Simulation summary

Calculations on NaCa2PuBr8 (space group P2/m) with r²SCAN+rVV10 yield a net magnetic moment μ of 0.42 μB per atom.